{"formula": "Al2CuCo", "sg": "No. 225", "xc": "DFT (r2SCAN)", "M_tot per f.u. [Bohr magnetons]": 0.00}
{"formula": "Os4EuSb12", "sg": "No. 204", "xc": "r²SCAN0", "remark": "in its own antiferromagnetic order", "magnetic moment [μB/formula unit]": 0.00}
{"formula": "Ba2LaIrO6", "sg": "R-3", "xc": "SCAN", "total spin moment [μB/formula unit]": 2.0}
{"formula": "CoPd", "sg": "No. 164", "xc": "DFT (PBEsol)", "net moment per formula unit [μB]": 2.08}
{"formula": "WVO5", "sg": "No. 31", "xc": "DFT (PBEsol)", "magnetic moment per formula unit [μB]": 0.79}
{"formula": "CuLa2", "sg": "No. 12", "xc": "DFT (PBEsol)", "total spin moment per formula unit [μB]": 0.00}
{"formula": "Be3OsW2", "sg": "No. 194", "xc": "DFT (r2SCAN)", "magnetic moment [μB/formula unit]": 0.00}
{"formula": "marcasite CrSb2", "xc": "DFT (r2SCAN)", "remark": "not the ground state", "net magnetic moment [μB per formula unit]": 3.05}
{"formula": "InLa4CsTe4", "sg": "No. 10", "xc": "r²SCAN+rVV10", "magnetic moment per formula unit [μB]": 0.00}
{"formula": "Ru2Co3", "sg": "No. 123", "xc": "DFT (r2SCAN)", "remark": "another spin order may be lower", "total magnetic moment per formula unit [μB]": 5.51}
{"formula": "Cu2FeHf", "sg": "No. 225", "xc": "DFT (r2SCAN)", "M_tot per f.u. [Bohr magnetons]": 2.51}
{"formula": "Ag4Mg2EuSr5", "sg": "No. 139", "xc": "rMS-RPBEl", "remark": "another spin order may be lower", "net moment per formula unit [μB]": 7.59}
{"formula": "PdFe2Cu2Ni2", "sg": "P-1", "xc": "HISS", "remark": "another spin order may be lower", "net moment per formula unit [μB]": 8.59}
{"formula": "CrLaSrO4", "sg": "No. 107", "xc": "r²SCAN+U", "total spin moment [μB/formula unit]": 0.00}
{"formula": "HgAu3", "sg": "No. 166", "xc": "DFT (r2SCAN)", "magnetic moment [μB per formula unit]": 0.00}
{"formula": "Hf5Co4Ni", "sg": "P4/mmm", "xc": "DFT (LDA)", "total magnetic moment [μB/formula unit]": 0.00}